{"compound": "WSi5C6", "space_group": "P3m1", "method": "PET-OMat-S (machine-learned potential)", "elastic modulus C44 [GPa]": 105.7, "ν_VRH": 0.234, "longitudinal sound velocity v_l (polycrystalline) [km s⁻¹]": 8.871, "v_t (polycrystal) [km s⁻¹]": 5.228, "θ_D from elastic constants [K]": 778.0}
{"compound": "Fe5O8", "space_group": "C2/m", "system": "(100) surface plane, top layer Fe, then 2 O, from the bulk band edges", "method": "r²SCAN", "valence band maximum below the vacuum level [eV]": 4.9}